First-principles data

1:2 ordered perovskite barium magnesium niobium oxide
functional: DFT-r2SCAN
Frohlich coupling (hole): 3.8
Frohlich coupling (electron): 2.7